{"formula": "Zn2SiO4-V", "sg": "Imma", "case": "Cu substituting for Si, 1 in 4", "xc": "GGA-PBEsol", "substitutional energy [eV]": 8.55}
{"formula": "AlB2-type NbB2", "sg": "P6/mmm", "case": "La substituting for Nb, 1 in 8", "xc": "PET-OMAD-S (machine-learned potential)", "substitutional energy [eV]": 3.56}
{"formula": "HfCu4Zn4", "sg": "I4/mmm", "case": "Li substituting for Zn, 1 in 12", "xc": "SevenNet-l3i5 (machine-learned potential)", "substitutional energy [eV]": -0.05}
{"formula": "MgAg2GaF7", "sg": "Imma, no. 74", "case": "substitutional Br impurity at the F site (next to 1 Ga), 1/28 substitution", "xc": "AM05", "remark": "doubtful: it includes the strain energy of another functional's geometry", "substitutional energy [eV]": 1.74}
{"formula": "Sr2AlNbO6", "sg": "Fm-3m", "case": "Sc substituting for Nb, 1 in 4", "xc": "MACE-MPA-0 (machine-learned potential)", "substitutional energy [eV]": 1.90}
{"formula": "ε-InSe", "case": "substitutional Zn impurity at the In site (site 2 of 2), 1/16 substitution", "xc": "r2SCAN+rVV10", "remark": "doubtful", "substitutional energy [eV]": 0.69}
{"formula": "Sn6SiO8", "sg": "F-43m, no. 216", "case": "substitutional Fe impurity at the Si site, 1/4 substitution", "xc": "r²SCAN", "substitutional energy [eV]": 4.61}
{"formula": "TaCoSi", "sg": "F-43m", "case": "Zr substituting for Ta, 1 in 8", "xc": "TM", "substitutional energy [eV]": 0.28}
{"formula": "TaIrSi", "sg": "Pnma, no. 62", "case": "substitutional Pb impurity at the Ir site, 1/8 substitution", "xc": "HSE", "substitutional energy [eV]": 6.83}
{"formula": "Hf3TaRu4", "sg": "P4/mmm, no. 123", "case": "substitutional Sc impurity at the Hf site (site 2 of 2), 1/12 substitution", "xc": "PET-OMat-S (machine-learned potential)", "substitutional energy [eV]": -0.19}
{"formula": "LaYPd5Ga2", "sg": "P4/mmm", "case": "Cd substituting for Ga, 1 in 8", "xc": "GGA-PBEsol", "substitutional energy [eV]": 1.38}
{"formula": "α-CuInSe2", "case": "substitutional Bi impurity at the In site, 1/8 substitution", "xc": "r²SCAN", "substitutional energy [eV]": 1.59}
{"formula": "CaLaCuSe2Te", "sg": "Cmcm", "case": "Pb substituting for Cu, 1 in 6", "xc": "PET-OMAD-S (machine-learned potential)", "substitutional energy [eV]": 1.90}
{"formula": "Al2NP", "sg": "Pmc21, no. 26", "case": "substitutional As impurity at the N site, 1/16 substitution", "xc": "MACE-MPA-0 (machine-learned potential)", "substitutional energy [eV]": 2.70}
{"formula": "K2MnF6", "sg": "Fm-3m", "case": "Sr substituting for K, 1 in 8", "xc": "SOGGA11", "remark": "doubtful: it includes the strain energy of another functional's geometry", "substitutional energy [eV]": -1.85}
{"formula": "Ba2CuGa7", "sg": "Cmm2, no. 35", "case": "substitutional Cd impurity at the Ga site (site 2 of 5), 1/21 substitution", "xc": "HSE", "substitutional energy [eV]": 0.42}
{"formula": "Ca2AgAl7", "sg": "C222, no. 21", "case": "substitutional Zn impurity at the Al site (site 4 of 5), 1/21 substitution", "xc": "PET-OMat-S (machine-learned potential)", "substitutional energy [eV]": -0.27}
{"formula": "Ti2SiSb3", "sg": "P-4m2", "case": "Bi substituting for Sb (9-fold site), 1 in 12", "xc": "GGA-PBEsol", "substitutional energy [eV]": 0.48}
{"formula": "Mg8YAg4", "sg": "C2/m", "case": "Li substituting for Mg (12-fold site), 1 in 16", "xc": "GGA-PBEsol", "substitutional energy [eV]": 0.05}
{"formula": "Ti3TaGa2N2", "sg": "P3m1, no. 156", "case": "substitutional Fe impurity at the Ga site (next to 6 Ga and 6 Ti), 1/8 substitution", "xc": "GGA-PBEsol", "substitutional energy [eV]": 1.56}
{"formula": "TaNb2W5", "sg": "I4/mmm, no. 139", "case": "substitutional Mo impurity at the Ta site, 1/4 substitution", "xc": "GGA-PBEsol", "substitutional energy [eV]": 0.10}
{"formula": "PdNiF6", "sg": "R-3, no. 148", "case": "substitutional Cu impurity at the Ni site, 1/4 substitution", "xc": "DFT-LDA", "remark": "doubtful: it includes the strain energy of another functional's geometry", "substitutional energy [eV]": 0.95}
{"formula": "pyrite-type PdN2", "sg": "Pa-3, no. 205", "case": "substitutional vanadium impurity at the Pd site, 1/16 substitution", "xc": "MS0", "remark": "doubtful: it includes the strain energy of another functional's geometry", "substitutional energy [eV]": -2.11}
{"formula": "V4Ni5", "sg": "I4/mmm, no. 139", "case": "substitutional Co impurity at the Ni site (next to 8 Ni and 4 V), 1/15 substitution", "xc": "r²SCAN", "substitutional energy [eV]": 0.40}
{"formula": "Cr3Si-type Mo3Pt", "case": "substitutional Au impurity at the Pt site, 1/8 substitution", "xc": "vdW-DF-cx", "remark": "doubtful: it includes the strain energy of another functional's geometry", "substitutional energy [eV]": 1.02}
{"formula": "Mg2La3Au3Sn", "sg": "Amm2, no. 38", "case": "substitutional Ag impurity at the Mg site, 1/8 substitution", "xc": "GGA-PBEsol", "substitutional energy [eV]": 0.40}
{"formula": "MoAl5", "sg": "C2/c", "case": "Au substituting for Al (next to 10 Al and 2 Mo), 1 in 30", "xc": "GGA-PBEsol", "substitutional energy [eV]": -0.47}
{"formula": "Sb2AsS2", "sg": "C2/m, no. 12", "case": "substitutional Ca impurity at the Sb site (3-fold site), 1/12 substitution", "xc": "vdW-DF2", "substitutional energy [eV]": -2.30}
{"formula": "InGaSe2", "sg": "P-6m2, no. 187", "case": "substitutional Cl impurity at the Se site (site 2 of 4), 1/24 substitution", "xc": "DFT-LDA", "remark": "doubtful: it includes the strain energy of another functional's geometry", "substitutional energy [eV]": 0.43}
{"formula": "wurtzite InAs", "sg": "P63mc, no. 186", "case": "substitutional Cd impurity at the In site, 1/18 substitution", "xc": "SevenNet-0 (machine-learned potential)", "substitutional energy [eV]": 0.04}
{"formula": "Al7P4As3", "sg": "C2, no. 5", "case": "substitutional Sn impurity at the P site (site 2 of 2), 1/8 substitution", "xc": "HSE", "remark": "doubtful: it includes the strain energy of another functional's geometry", "substitutional energy [eV]": 3.21}
{"formula": "Sc2InN3", "sg": "Pmmm, no. 47", "case": "substitutional Al impurity at the In site, 1/4 substitution", "xc": "r²SCAN", "substitutional energy [eV]": -2.50}